First-principles data

We ran r2SCAN+rVV10 on Cu2Bi2YO4S2 (I4/mmm, No. 139) and found that its incompressibility is 83 GPa.